First-principles data

According to r²SCAN+rVV10 shifted to the HSE06 gap, orthorhombic Rb4S11Ta2 (Pca2_1, No. 29) has a long-wavelength refractive index of 2.21, a high-frequency dielectric constant of 4.88, a RI at 589 nm of 2.35, a long-wavelength refractive-index anisotropy of 0.075, a Δn at 589 nm of 0.096 and a direct absorption edge (α = 1 μm⁻¹) of 2.74 eV.
At the r2SCAN level, cubic MoPdTiZr (F-43m, No. 216) shows an ε′(633 nm) of -4.7 and an ε2 at 633 nm of 25.